Calculated properties

TlBiTe2 (space group R-3m)
functional: r2SCAN+rVV10 shifted to the HSE06 gap
calculated offset of the absorption onset above the band gap: 0.41 eV
photon energy hν at the 10 per micron onset of direct absorption: 1.48 eV
linear absorption coefficient (direct transitions, 589 nm): 77 per μm
maximum theoretical PV efficiency for a 0.5-micrometer-thick absorber (direct absorption only): 17.4 %

Ba3PaV2O9 (space group Cm)
functional: r2SCAN+U shifted to the HSE06 gap
calculated offset of the absorption onset above the band gap: 0.08 eV
photon energy hν at the 10 per micron onset of direct absorption: 2.13 eV
linear absorption coefficient (direct transitions, 589 nm): 3.1 per μm
maximum theoretical PV efficiency for a 0.5-micrometer-thick absorber (direct absorption only): 19.1 %

MgGaAlTe4 (space group I-4)
functional: r2SCAN+rVV10 shifted to the HSE06 gap
calculated offset of the absorption onset above the band gap: 0.56 eV
photon energy hν at the 10 per micron onset of direct absorption: 2.93 eV
linear absorption coefficient (direct transitions, 589 nm): 0.00 per μm
maximum theoretical PV efficiency for a 0.5-micrometer-thick absorber (direct absorption only): 5.4 %

LiMg2ScSe4 (space group P2/m)
functional: r2SCAN shifted to the HSE06 gap
calculated offset of the absorption onset above the band gap: 0.29 eV
photon energy hν at the 10 per micron onset of direct absorption: 3.27 eV
linear absorption coefficient (direct transitions, 589 nm): 0.64 per μm
maximum theoretical PV efficiency for a 0.5-micrometer-thick absorber (direct absorption only): 15.4 %

CsKTl2Te2 (space group P-3m1)
functional: r2SCAN shifted to the HSE06 gap + SOC
calculated offset of the absorption onset above the band gap: 0.44 eV
photon energy hν at the 10 per micron onset of direct absorption: 2.01 eV
linear absorption coefficient (direct transitions, 589 nm): 16 per μm
maximum theoretical PV efficiency for a 0.5-micrometer-thick absorber (direct absorption only): 19.1 %

Cu6OF11 (space group P1)
functional: r2SCAN shifted to the HSE06 gap
calculated offset of the absorption onset above the band gap: 0.05 eV
photon energy hν at the 10 per micron onset of direct absorption: 2.26 eV
linear absorption coefficient (direct transitions, 589 nm): 1.6 per μm
maximum theoretical PV efficiency for a 0.5-micrometer-thick absorber (direct absorption only): 19.9 %

NiIrF6 (space group P-31c)
functional: r2SCAN+U shifted to the HSE06 gap
calculated offset of the absorption onset above the band gap: 0.06 eV
photon energy hν at the 10 per micron onset of direct absorption: 3.94 eV
linear absorption coefficient (direct transitions, 589 nm): 1.3 per μm
maximum theoretical PV efficiency for a 0.5-micrometer-thick absorber (direct absorption only): 9.6 %

Ag2O (space group Ibam)
functional: r2SCAN shifted to the HSE06 gap
calculated offset of the absorption onset above the band gap: 0.50 eV
photon energy hν at the 10 per micron onset of direct absorption: 1.84 eV
linear absorption coefficient (direct transitions, 589 nm): 12 per μm
maximum theoretical PV efficiency for a 0.5-micrometer-thick absorber (direct absorption only): 18.2 %

Rb3K2AuBi2 (space group R-3m)
functional: r2SCAN shifted to the HSE06 gap + SOC
calculated offset of the absorption onset above the band gap: 0.64 eV
photon energy hν at the 10 per micron onset of direct absorption: 1.63 eV
linear absorption coefficient (direct transitions, 589 nm): 19 per μm
maximum theoretical PV efficiency for a 0.5-micrometer-thick absorber (direct absorption only): 8.2 %

CsRbCa2As2 (space group P4mm)
functional: r2SCAN+rVV10 shifted to the HSE06 gap
calculated offset of the absorption onset above the band gap: 0.43 eV
photon energy hν at the 10 per micron onset of direct absorption: 2.78 eV
linear absorption coefficient (direct transitions, 589 nm): 0.00 per μm
maximum theoretical PV efficiency for a 0.5-micrometer-thick absorber (direct absorption only): 10.5 %

NaOsO4 (space group I41/a)
functional: r2SCAN shifted to the HSE06 gap
calculated offset of the absorption onset above the band gap: 0.37 eV
photon energy hν at the 10 per micron onset of direct absorption: 2.03 eV
linear absorption coefficient (direct transitions, 589 nm): 1.2 per μm
maximum theoretical PV efficiency for a 0.5-micrometer-thick absorber (direct absorption only): 10.8 %

Ca2MgSb2 (space group Cmc21)
functional: r2SCAN+rVV10 shifted to the HSE06 gap
calculated offset of the absorption onset above the band gap: 0.74 eV
photon energy hν at the 10 per micron onset of direct absorption: 2.50 eV
linear absorption coefficient (direct transitions, 589 nm): 2.6 per μm
maximum theoretical PV efficiency for a 0.5-micrometer-thick absorber (direct absorption only): 15.8 %

Ba5GeSb2 (space group Pnma)
functional: r2SCAN+rVV10 shifted to the HSE06 gap
calculated offset of the absorption onset above the band gap: 0.06 eV
photon energy hν at the 10 per micron onset of direct absorption: 1.27 eV
linear absorption coefficient (direct transitions, 589 nm): 42 per μm
maximum theoretical PV efficiency for a 0.5-micrometer-thick absorber (direct absorption only): 27.5 %

Zn4MnO5 (space group Cm)
functional: r2SCAN+U shifted to the HSE06 gap
calculated offset of the absorption onset above the band gap: 0.08 eV
photon energy hν at the 10 per micron onset of direct absorption: 3.54 eV
linear absorption coefficient (direct transitions, 589 nm): 2.9 per μm
maximum theoretical PV efficiency for a 0.5-micrometer-thick absorber (direct absorption only): 22.3 %

NdCdCr2O8 (space group I-4m2)
functional: r2SCAN+U shifted to the HSE06 gap
remark: 4f levels left out
calculated offset of the absorption onset above the band gap: 0.17 eV
photon energy hν at the 10 per micron onset of direct absorption: 1.99 eV
maximum theoretical PV efficiency for a 0.5-micrometer-thick absorber (direct absorption only): 17.3 %

KAg5S3 (space group P-62c)
functional: r2SCAN shifted to the HSE06 gap
calculated offset of the absorption onset above the band gap: 0.71 eV
photon energy hν at the 10 per micron onset of direct absorption: 2.57 eV
linear absorption coefficient (direct transitions, 589 nm): 2.9 per μm
maximum theoretical PV efficiency for a 0.5-micrometer-thick absorber (direct absorption only): 13.7 %